First-principles data

Q: What does r2SCAN with HSE06 band edges give for Ti3Nb on amorphous ZrO2 (remark: a learned potential made the glass; doubtful)?
A: The Schottky barrier to the valence band is 4.122 eV.

Q: What does r2SCAN with HSE06 band edges give for the Tl₃Hf–a-SiO₂ interface (remark: a learned potential made the glass; doubtful)?
A: The Schottky barrier to the valence band is 5.437 eV.

Task: estimate the r2SCAN with HSE06 band edges result for crystalline NbAlC2 on amorphous Al2O3 (remark: a learned potential made the glass; doubtful).
Answer: Schottky barrier to the valence band 4.654 eV

Q: What does r2SCAN with HSE06 band edges give for the CoZr–a-HfO₂ interface (remark: a learned potential made the glass; doubtful)?
A: The Schottky barrier to the valence band is 4.421 eV.